PuScF6 in Fm-3m; r²SCAN shifted to the HSE06 gap; absorption threshold for vertical transitions at α = 10 μm⁻¹: 5.97 eV; direct absorption coefficient at 589 nm: 0.00 per μm; maximum theoretical PV efficiency for a 0.5-micrometer-thick absorber (direct absorption only): 0.0 %
RaAt2 in Fm-3m; r²SCAN shifted to the HSE06 gap + spin-orbit coupling; absorption threshold for vertical transitions at α = 10 μm⁻¹: 3.65 eV; direct absorption coefficient at 589 nm: 0.00 per μm; maximum theoretical PV efficiency for a 0.5-micrometer-thick absorber (direct absorption only): 5.6 %
PtCs2C2 in P-3m1; r²SCAN shifted to the HSE06 gap; absorption threshold for vertical transitions at α = 10 μm⁻¹: 2.03 eV; maximum theoretical PV efficiency for a 0.5-micrometer-thick absorber (direct absorption only): 21.9 %